CdZn4Te4S (space group Imm2, #44)
functional: r2SCAN+rVV10
energy above hull: 28 meV/atom
cohesive energy: 2.71 eV/atom
density: 5.56 g/cm³
formation energy with spin-orbit coupling: -0.583 eV/atom